At the r2SCAN level, Ag3BO3 [R32] shows a states at the Fermi level per eV per atom of its element (Ag 4d) of 0.11, a states at the Fermi level per eV per atom of its element (B 2p) of 0.003 and a states at the Fermi level per eV per atom of its element (O 2p) of 0.18.